DFT results

Task: estimate the DFT-PBEsol result for BiSO (I4/mmm, no. 139).
Answer: entropy at 298.15 K 92.34 J/(mol K)

Q: What does DFT-r2SCAN give for amorphous B27Co64Mo9 (remark: a learned potential made the glass)?
A: The vibrational entropy at 300 K is 2.84 k_B per atom and the zero-point energy is 53.0 meV/atom.

Task: estimate the DFT-r2SCAN result for Pd7Y (Fm-3m, no. 225).
Answer: energy above hull 0.0 meV/atom, cohesive energy 4.55 eV/atom, states at Fermi level 0.90 per eV per atom, unenhanced Sommerfeld coefficient 16.96 mJ/(mol K²) and density 10.84 g/cm³

Task: estimate the r2SCAN, quasi-harmonic to first order, at constant pressure, with the electrons' part, if any result for Ni2Co2MgY (Imm2, no. 44).
Answer: heat capacity at constant pressure at 300 K by r2SCAN 144.6 J/(mol K)

Task: estimate the DFT-r2SCAN result for Mg5Sc (Cmmm, no. 65).
Answer: energy above hull 8 meV/atom, cohesive energy 2.11 eV/atom, states at Fermi level 0.53 per eV per atom, unenhanced Sommerfeld coefficient 7.50 mJ/(mol K²) and density 2.02 g/cm³

Task: estimate the r2SCAN+rVV10 result for CrRaAsO (P4/nmm, no. 129).
Answer: energy above hull 393 meV/atom, cohesive energy 4.09 eV/atom, states at Fermi level 0.60 per eV per atom, unenhanced Sommerfeld coefficient 5.64 mJ/(mol K²), density 6.31 g/cm³ and formation energy with spin-orbit coupling -1.260 eV/atom

Task: estimate the r2SCAN, harmonic, at constant volume result for SnCdK2O4 (C2, no. 5).
Answer: harmonic heat capacity at 298 K by r2SCAN 168.8 J/(mol K)

Q: What does DFT-r2SCAN give for CoGeON (P4/mmm, no. 123)?
A: The energy above hull is 530 meV/atom, the cohesive energy is 4.26 eV/atom, the states at Fermi level is 0.21 per eV per atom, the unenhanced Sommerfeld coefficient is 1.96 mJ/(mol K²) and the density is 6.83 g/cm³.

Task: estimate the DFT-r2SCAN result for Sn3Nb2Ta4C3 (C2/c, no. 15).
Answer: energy above hull 90 meV/atom, cohesive energy 6.86 eV/atom, states at Fermi level 0.36 per eV per atom, unenhanced Sommerfeld coefficient 10.3 mJ/(mol K²), density 11.44 g/cm³ and formation energy with spin-orbit coupling -0.422 eV/atom

Task: estimate the DFT-r2SCAN result for BaPdPtGa3 (Cmcm).
Answer: energy above hull 100 meV/atom, cohesive energy 4.04 eV/atom, states at Fermi level 0.43 per eV per atom, unenhanced Sommerfeld coefficient 6.06 mJ/(mol K²), density 7.80 g/cm³ and formation energy with spin-orbit coupling -0.647 eV/atom

Q: What does DFT-r2SCAN give for In7Pd3 (Im-3m, no. 229)?
A: The vibrational entropy (50 K) is 73 J/(mol K), the vibrational entropy (100 K) is 189 J/(mol K), the vibrational entropy (200 K) is 342 J/(mol K), the vibrational entropy (298 K) is 438 J/(mol K), the vibrational entropy (600 K) is 610 J/(mol K) and the vibrational entropy (1000 K) is 737 J/(mol K).

Q: What does PET-OMAD-S (machine-learned potential) give for ordered Al0.75Ga0.25 (Pm-3m, no. 221)?
A: The lowest optical phonon at the zone centre (negative if imaginary) is 115.3 cm⁻¹, the mean linear thermal expansion coefficient at 300 K is 23.95 10⁻⁶/K, the mean Grüneisen parameter at 300 K is 2.250, the heat capacity at constant pressure at 300 K is 24.48 J/(mol K) and the entropy at 298.15 K is 32.12 J/(mol K).

Task: estimate the PBEsol+DMFT result for SnNiSrN (P4/nmm, no. 129).
Answer: electronic heat capacity coefficient γ 3.412 mJ/(mol K²)

Q: What does DFT-r2SCAN give for AgPdMg2 (P4/mmm, no. 123)?
A: The lowest optical phonon at the zone centre (negative if imaginary) is 99.62 cm⁻¹, the mean linear thermal expansion coefficient at 300 K is 17.74 10⁻⁶/K, the mean Grüneisen parameter at 300 K is 1.919, the heat capacity at constant pressure at 300 K is 97.52 J/(mol K) and the entropy at 298.15 K is 141.72 J/(mol K).

Task: estimate the DFT-r2SCAN result for Ti4BiN (Cmcm).
Answer: energy above hull 96 meV/atom, cohesive energy 5.06 eV/atom, states at Fermi level 0.38 per eV per atom, unenhanced Sommerfeld coefficient 5.40 mJ/(mol K²), density 6.90 g/cm³ and formation energy with spin-orbit coupling -0.742 eV/atom

Q: What does r2SCAN+rVV10 give for PbS (P63mc, no. 186)?
A: The isochoric heat capacity (50 K) is 25.4 J/(mol K), the isochoric heat capacity (100 K) is 38.8 J/(mol K), the isochoric heat capacity (200 K) is 46.4 J/(mol K), the isochoric heat capacity (298 K) is 48.2 J/(mol K), the isochoric heat capacity (600 K) is 49.4 J/(mol K) and the isochoric heat capacity (1000 K) is 49.8 J/(mol K).
In the lab, PbS (galena, Fm-3m) shows a heat capacity of 49 J/(mol K) (289 to 324 K).

Q: What does PBEsol+DMFT give for Al3Cu6NbTi2 (P4/mmm, no. 123)?
A: The electronic heat capacity coefficient γ is 29.53 mJ/(mol K²).

Task: estimate the PBEsol+DMFT result for Fe2YLaC4 (P1, no. 1) (2 + 2 superlattice).
Answer: electronic heat capacity coefficient γ 22.600 mJ/(mol K²)

Q: What does DFT-r2SCAN give for AuPd6Fe (P4/mmm, no. 123)?
A: The energy above hull is 4 meV/atom, the cohesive energy is 4.21 eV/atom, the states at Fermi level is 0.77 per eV per atom, the unenhanced Sommerfeld coefficient is 14.48 mJ/(mol K²), the density is 12.36 g/cm³ and the formation energy with spin-orbit coupling is -0.126 eV/atom.

Q: What does r2SCAN+U give for Np2ClF6 (Immm)?
A: The energy above hull is 48 meV/atom, the states at Fermi level is 0.57 per eV per atom, the unenhanced Sommerfeld coefficient is 11.97 mJ/(mol K²), the density is 7.38 g/cm³ and the states at Fermi level with spin-orbit coupling is 0.62 per eV per atom.

Task: estimate the DFT-r2SCAN result for Zn4Ag3Pt2 (C2/m, no. 12).
Answer: energy above hull 63 meV/atom, cohesive energy 3.15 eV/atom, states at Fermi level 0.24 per eV per atom, unenhanced Sommerfeld coefficient 5.04 mJ/(mol K²), density 11.93 g/cm³ and formation energy with spin-orbit coupling -0.261 eV/atom

Q: What does DFT-r2SCAN give for Ag2BaSiS4 (I222, no. 23)?
A: The vibrational entropy (50 K) is 54.4 J/(mol K), the vibrational entropy (100 K) is 121.6 J/(mol K), the vibrational entropy (200 K) is 220.0 J/(mol K), the vibrational entropy (298 K) is 288.8 J/(mol K), the vibrational entropy (600 K) is 420.8 J/(mol K) and the vibrational entropy (1000 K) is 520.8 J/(mol K).

Task: estimate the r2SCAN+rVV10 result for amorphous Hf0.85Al0.15O1.925 (remark: a learned potential made the glass).
Answer: vibrational entropy at 300 K 2.33 k_B per atom and zero-point energy 70.6 meV/atom

Task: estimate the DFT-r2SCAN result for HgCuAgGeS4 (I-4, no. 82).
Answer: isochoric heat capacity (50 K) 68.8 J/(mol K), isochoric heat capacity (100 K) 118.4 J/(mol K), isochoric heat capacity (200 K) 167.2 J/(mol K), isochoric heat capacity (298 K) 183.2 J/(mol K), isochoric heat capacity (600 K) 195.2 J/(mol K) and isochoric heat capacity (1000 K) 197.6 J/(mol K)